DFT results

Compound  Space group  Case  Method  Remark  Result
Bi$_{6}$ZnO$_{15}$P$_{2}$  C2  Fe incorporated on the Zn sublattice (Fe$_{Zn}$)  DFT-HSE06  -  double acceptor level (1-/2-) above E$_{v}$ 3.77 eV; double acceptor level (1-/2-) below E$_{c}$ 0.29 eV
GaN  -  Ga-vacancy-assisted migration of Ga-site Be, q=-4  DFT-r2SCAN  The guest and the vacancy have formal charges of one sign, so they may repel, and be kept together only by the definition  2D migration barrier in the (0 0 1) plane 2.01 eV; highest solute-jump saddle-point energy E$_{sp}$ 2.01 eV; migration barrier ΔE$_{m}$ in all three dimensions (upper limit) 2.26 eV